DFT results

crystal & symmetry & functional & total spin moment per formula unit [μB] \\
\hline
monoclinic CoNi$_{7}$ & P2$_{1}$/m & DFT-r2SCAN & 7.01 \\
WMnP2 & P63/mmc & DFT-r2SCAN & 0.00 \\